First-principles data

## MgAl2S4 (Fd-3m)
DFT-PBEsol results
unit cell volume: 1049 Å³
number of atoms in the cell: 56
volume per atom: 18.74 Å³

## Ti2Cu3NiAl2 (Pn-3m)
DFT-r2SCAN results
unit cell volume: 210.3 Å³
number of formula units Z: 2

## Hg2Cd4TeSSe4 (Cm)
DFT-PBEsol results
volume of the conventional unit cell (Z = 2): 688.7 Å³

## TaPd2Cu (P4/mmm)
DFT-PBEsol results
unit-cell volume (Z = 1): 57.72 Å³

## CdZn3Se4 (P-43m)
DFT-HSE06 results
unit cell volume: 196.1 Å³
number of atoms in the cell: 8
volume per atom: 24.51 Å³

## Na2CdPbS2Se2 (Fmm2)
PET-OMAD-S (machine-learned potential) results
unit-cell volume: 935.2 Å³
number of atoms in the cell: 32

## B2 YRh
DFT-r2SCAN results
volume of the conventional unit cell: 39.88 Å³
number of atoms in the cell: 2

## Mn4CoPd3 (Im-3m)
DFT-r2SCAN results
unit cell volume: 229.0 Å³
number of formula units Z: 2